Crystal & Space group & Method & Cell volume [Å³] & Number of atoms in the cell \\
\hline
B2CO & I-42d & PBEsol & 102.0 & 16 \\